{"compound": "antiperovskite Mg3BiN", "system": "H interstitial, in the growth environment that most promotes this defect", "method": "r2SCAN with HSE06 band edges", "energy of defect formation with the Fermi level at the gap centre [eV]": 1.43}
{"compound": "Pm-3m LaZn (111)/Fd-3m C (111) stack, fit 3", "method": "r2SCAN+rVV10 with HSE06 band edges", "remark": "this method failed a lab check: a barrier's change between two metals on one substrate", "φBn [eV]": 3.90, "φBp [eV]": 1.40}
{"compound": "NH4N2SO2F5", "space_group": "P21/m", "method": "r2SCAN+rVV10", "distance to the convex hull [meV atom⁻¹]": 381, "atomization energy per atom [eV per atom]": 3.38, "ρ_calc [g/cc]": 2.32}
{"compound": "Co3Ni2Pt2", "space_group": "C2/m, no. 12", "method": "r²SCAN", "shear modulus of elasticity [GPa]": 90.6, "Young modulus [GPa]": 239, "Poisson's ratio": 0.32, "ρ_calc [g/cc]": 13.3, "bulk modulus under hydrostatic loading [GPa]": 220, "universal elastic anisotropy index": 1.2}
{"compound": "LaSb3Te6", "space_group": "P21/m, no. 11", "method": "r2SCAN+rVV10", "K0 [GPa]": 29}
{"compound": "double perovskite Ca2FeOsO6", "method": "r2SCAN+U", "V/N [Å³/atom]": 11.4}
{"compound": "P63/mmc Zr3Al3C5 (0001) on a Fm-3m MgO (100) substrate", "method": "r2SCAN+rVV10", "remark": "this method failed a lab check: work of separation", "work per unit area to separate the interface into two free surfaces [J/m²]": 1.15}
{"compound": "Cu3Cd2AsO6", "space_group": "C2/m", "method": "GGA-PBEsol", "remark": "without LO-TO splitting", "top zone-centre optical mode [cm^-1]": 688}
{"compound": "Pt4Si", "space_group": "Cmmm, no. 65", "method": "r²SCAN", "V/N [Å³/atom]": 15.4}
{"compound": "TlGa3I4", "space_group": "Cmmm, no. 65", "method": "r2SCAN+rVV10", "⟨q_Bader⟩(Tl) [e]": 0.55, "⟨q_Bader⟩(Ga) [e]": 0.56, "⟨q_Bader⟩(I) [e]": -0.56}
{"compound": "AgGaTeSe", "space_group": "I212121", "system": "electrons", "method": "r2SCAN + spin-orbit coupling", "remark": "The undoped crystal's own electrons and holes change the coefficient by 10 μV/K or more up to 10¹⁸ per cm³ at 900 K, and the second set's often at heavier doping and lower temperature too. Those values hang on the gap, and on giving electrons and holes the same relaxation time. r2SCAN usually makes a gap too narrow. HSE06 gives these bands a gap of 1.18 eV", "300 K Seebeck coefficient when doped to 1e+18 carriers per cubic centimeter [μV/K]": -196, "300 K Seebeck coefficient when doped to 1e+19 carriers per cubic centimeter [μV/K]": -65}
{"compound": "Ba3CaPt", "space_group": "P41", "method": "r²SCAN", "electric field gradient Vzz at Ca [×10²¹ V/m²]": -2.17, "EFG asymmetry parameter η at the Ca site": 0.29, "modulus of the calcium nuclear quadrupole coupling e²Qq/h [MHz]": 2.14, "frequency of the uppermost Ca NQR line [MHz]": 0.455}